Calculated properties

When BaIn4Te7 (space group Pmn21) is calculated with r2SCAN+rVV10, the nearest-neighbour bond length d(In–Te) is 2.76 Å and the nearest-neighbour bond length d(Ba–Te) is 3.62 Å.